First-principles data

formula & symmetry & theory & result \\
\hline
BaCuBiAs & P4/nmm, tetragonal & r²SCAN+rVV10 & unscreened free-carrier plasma energy ħω_p 5.52 eV; smallest principal Drude plasma energy ħω_p 0.80 eV; lowest-energy plasmon 2.38 eV; width of the transparent region above the plasmon frequency 0.00 eV; percentage of solar radiation absorbed by an opaque slab 43 % \\
PrNiGe3 & Cmmm, orthorhombic & r2SCAN & unscreened free-carrier plasma energy ħω_p 3.90 eV; smallest principal Drude plasma energy ħω_p 2.43 eV; lowest-energy plasmon 15.65 eV; percentage of solar radiation absorbed by an opaque slab 45 %; fraction of daylight transmitted by a 10-nm-thick film 23 %; spectral width of the indefinite-permittivity range 0.00 eV \\
TiIrPdAl & F-43m, cubic & r2SCAN & unscreened free-carrier plasma energy ħω_p 4.32 eV; lowest-energy plasmon 17.84 eV; percentage of solar radiation absorbed by an opaque slab 49 %; fraction of daylight transmitted by a 10-nm-thick film 31 %; average imaginary part of the interband relative permittivity (800–2500 nm) 30 \\
Ti3CuAl3Ge2 & P-62m, hexagonal & r2SCAN & unscreened free-carrier plasma energy ħω_p 1.22 eV; smallest principal Drude plasma energy ħω_p 1.15 eV; lowest-energy plasmon 17.51 eV; percentage of solar radiation absorbed by an opaque slab 46 %; fraction of daylight transmitted by a 10-nm-thick film 24 %; spectral width of the indefinite-permittivity range 0.00 eV \\
NiSn4 & Ccce & r2SCAN & unscreened free-carrier plasma energy ħω_p 5.19 eV; smallest principal Drude plasma energy ħω_p 5.01 eV; lowest-energy plasmon 14.18 eV; plasmonic quality factor −ε_1/ε_2 at 633 nm 0.52; percentage of solar radiation absorbed by an opaque slab 28 %; fraction of daylight transmitted by a 10-nm-thick film 12 % \\
TiW7 & R-3m, rhombohedral & r2SCAN & unscreened free-carrier plasma energy ħω_p 5.57 eV; smallest principal Drude plasma energy ħω_p 5.49 eV; lowest-energy plasmon 10.39 eV; plasmonic quality factor −ε_1/ε_2 at 633 nm 0.10; percentage of solar radiation absorbed by an opaque slab 37 %; fraction of daylight transmitted by a 10-nm-thick film 19 % \\
BaCa2Zn2Ge2 & R-3m & r2SCAN & unscreened free-carrier plasma energy ħω_p 2.93 eV; smallest principal Drude plasma energy ħω_p 1.16 eV; lowest-energy plasmon 11.81 eV; percentage of solar radiation absorbed by an opaque slab 54 %; fraction of daylight transmitted by a 10-nm-thick film 24 %; spectral width of the indefinite-permittivity range 0.39 eV \\
Ba2Ag3Zn4In & P-4m2 & r2SCAN & unscreened free-carrier plasma energy ħω_p 3.95 eV; smallest principal Drude plasma energy ħω_p 3.12 eV; lowest-energy plasmon 9.36 eV; plasmonic quality factor −ε_1/ε_2 at 633 nm 0.95; percentage of solar radiation absorbed by an opaque slab 30 %; fraction of daylight transmitted by a 10-nm-thick film 31 % \\